MACE-MPA-0 (machine-learned potential) gives TaCo2Ti in P4/mmm (remark: not the ground state) a conventional cell volume (Z = 1) of 55.42 Å³.

r2SCAN meta-GGA predicts that Zn2BeNiS4 in I-42m has a unit cell volume of 282.2 Å³ and a number of atoms in the cell of 16.

GGA-PBEsol predicts that Ca6Ba in R-3 has a unit cell volume (hexagonal axes, Z = 3) of 888.3 Å³ and a volume per atom of 42.30 Å³.

r2SCAN-L gives Cu2KRbH4 in F-43m a unit cell volume of 452.4 Å³ and a number of formula units Z of 4.

GGA-PBE gives ZnP2O6 in I4122 a volume of the conventional unit cell (Z = 4) of 1026 Å³ and a volume per atom of 28.51 Å³.

r2SCAN meta-GGA gives Au3Pd2Ca4 in P-3m1 a unit cell volume (9 atoms) of 198.2 Å³.

OFR2 predicts that Zr4Ge2CN in P-3m1 has a volume of the unit cell of 127.8 Å³ and a number of atoms in the cell of 8.

PET-OMat-S (machine-learned potential) predicts that In2Al6As7Bi in P3m1 has a unit cell volume (16 atoms) of 414.2 Å³.